{"compound": "Ho2O7Si2", "space_group": "P-1, No. 2", "method": "r2SCAN shifted to the HSE06 gap", "refractive index n for 589 nm light polarised at 35° to the c axis": 1.78, "index of refraction at 589 nm along a principal axis tilted 18° from b": 1.78, "refractive index at 589 nm for light polarized at 38° to a": 1.80}
{"compound": "RbBeCmF6", "space_group": "P21/m", "method": "r2SCAN shifted to the HSE06 gap", "refractive index at 589 nm for light polarized at 43° to a": 1.48, "refractive index n for 589 nm light polarised at 20° to the c axis": 1.48, "refractive index along the b axis at 589 nm": 1.49}
{"compound": "AgTaCl6", "space_group": "R-3", "method": "r2SCAN+rVV10 shifted to the HSE06 gap", "no(589 nm)": 2.30, "RI at 589 nm (along c)": 2.36}
{"compound": "antimony pentafluoride", "space_group": "C2/c, No. 15", "method": "r2SCAN+rVV10 shifted to the HSE06 gap", "RI at 589 nm (along c)": 1.48, "refractive index along the b axis at 589 nm": 1.50, "refractive index n at 589 nm for polarisation normal to (100)": 1.51}